Calculated properties

At the r²SCAN+U level, Rb2Tl2V2O7 (P-3m1) shows a formation energy of -2.12 eV per atom.

According to DFT-r2SCAN, the (011) surface of KAsO3 (P212121) (ending in KO over KO and O) has an outer atoms move out from slab middle (O) of -0.01 Å and an outer atoms move out from slab middle (K) of -0.21 Å.

According to DFT (LDA), SeTe2 (P1) (+0.5% biaxial strain in the (001) plane) (remark: doubtful: the gap is so narrow that the bands may be crossed or inverted) has a theoretical band gap of 0.07 eV.

At the DFT-r2SCAN level, ZrRh5Si (P4/mmm) shows an interband ε2 (0.5 eV) of 94, an interband ε2 (0.75 eV) of 54, an interband ε2 (1 eV) of 40, an interband ε2 (1.25 eV) of 31, an interband ε2 (1.5 eV) of 24 and an interband ε2 (2 eV) of 19.